Mo$_4$TaTi [P2/m, monoclinic], -0.75% biaxial strain in the (001) plane / LAK / calculated bandgap energy: 0.00 eV